When rock salt magnesium selenide in Fm-3m is calculated with HSE06, the unit cell volume (8 atoms) is 163.5 Å³ and the volume per atom is 20.44 Å³. When ZnF3 in R-3c is calculated with r2SCAN, the unit-cell volume (hexagonal axes) is 286.6 Å³, the number of formula units Z is 6 and the volume per atom is 11.94 Å³.